Calculated properties

tetragonal ScAlO₃ (scandium aluminum oxide) in I4/mcm, No. 140 was studied in MACE-MPA-0 (machine-learned potential), where its cell volume equals 191.4 Å³ and its number of formula units Z equals 4.

LiBiHf2O6 in I-42m was studied in GGA-PBEsol, where its cell volume equals 256.0 Å³ and its number of formula units Z equals 2.

Within LDA, monoclinic InSc₄SeS₂ in P2/m, No. 10 is found to have a cell volume V of 149.2 Å³ and a number of atoms in the cell of 8.

Within r²SCAN, Au4Hg3 in R-3m is found to have a volume of the unit cell (hexagonal axes, 21 atoms) of 436.2 Å³.

Within r2SCAN+rVV10, monoclinic PuTeCl in P2₁/m, No. 11 is found to have a unit cell volume (6 atoms) of 194.0 Å³ and a volume per atom of 32.33 Å³.

Within GGA-PBE, TlF in Pm-3m is found to have a unit cell volume (2 atoms) of 40.12 Å³.

Within LDA, trigonal NiAl₂ intermetallic in P3̄m1, No. 164 is found to have a unit cell volume of 39.61 Å³ and a number of atoms in the cell of 3.

monoclinic Ba₆Se₃TeS₂ in C2/m, No. 12 was studied in r²SCAN, where its unit cell volume equals 881.4 Å³ and its number of formula units Z equals 2.

LiCl in I4/mmm was studied in r2SCAN+D3(BJ), where its unit cell volume (8 atoms) equals 154.5 Å³ and its volume per atom equals 19.31 Å³.

trigonal SnGe (tin germanide) in P3m1, No. 156 was studied in r²SCAN, where its volume of the conventional unit cell equals 230.2 Å³ and its number of formula units Z equals 4.

Within MACE-MPA-0 (machine-learned potential), monoclinic ScAl₂InO₆ (scandium aluminum indium oxide) in Cm, No. 8 is found to have a cell volume V of 227.3 Å³, a number of formula units Z of 2 and a volume per atom of 11.36 Å³.

Within AM05, tetragonal HfNbCu intermetallic in P4/nmm, No. 129 is found to have a cell volume V of 99.83 Å³ and a number of atoms in the cell of 6.

monoclinic ScGaAl₂O₆ (scandium gallium aluminum oxide) in Cm, No. 8 was studied in GGA-PBEsol, where its conventional cell volume equals 211.1 Å³ and its number of formula units Z equals 2.

Within r²SCAN, tetragonal TiWO₄ (titanium tungsten oxide) in I4̄m2, No. 119 is found to have a cell volume of 131.1 Å³ and a number of formula units Z of 2.

Cu2HgGeS3Se in Cm was studied in HSE, where its volume of the unit cell equals 336.2 Å³ and its number of atoms in the cell equals 16.

cubic Li₇CrN₄ (lithium chromium nitride) in P4̄3m, No. 215 was studied in r²SCAN, where its cell volume equals 107.8 Å³ and its number of atoms in the cell equals 12.

Within GGA-PBEsol, tetragonal PbSnCa₂AsP in P4mm, No. 99 is found to have a conventional cell volume (Z = 1) of 159.1 Å³.

Within GGA-PBEsol, triclinic Zn₂In₂GaGe (zinc indium gallium germanide) in P1, No. 1 is found to have a volume of the unit cell (Z = 1) of 116.9 Å³.

Within Stillinger-Weber (force field), trigonal HgS (mercury sulfide) in P3m1, No. 156 is found to have a cell volume V of 402.0 Å³ and a number of formula units Z of 8.

Within r2SCAN+rVV10, monoclinic CaFrPS₄ in P2₁/m, No. 11 is found to have a unit cell volume of 382.1 Å³, a number of atoms in the cell of 14 and a volume per atom of 27.29 Å³.

tetragonal LaPd₂Sb₂ (lanthanum palladium antimonide) in P4/nmm, No. 129 was studied in optB88-vdW, where its conventional cell volume (10 atoms) equals 240.2 Å³.

Within r2SCAN+rVV10, hexagonal CdCN₂ in P6₃/mmc, No. 194 is found to have a volume of the conventional unit cell (Z = 2) of 104.3 Å³.

orthorhombic C₃H₂₀N₄S₁₀ in Fmm2, No. 42 was studied in r2SCAN+D3(BJ), where its volume of the conventional unit cell (Z = 4) equals 2004 Å³.

Within PBE+D3, orthorhombic AuCuO (gold copper oxide) in Cmme, No. 67 (remark: doubtful: it relaxed to a cell whose proportions differ from the given one's by over 8%) is found to have a unit cell volume (Z = 4) of 187.2 Å³ and a volume per atom of 15.60 Å³.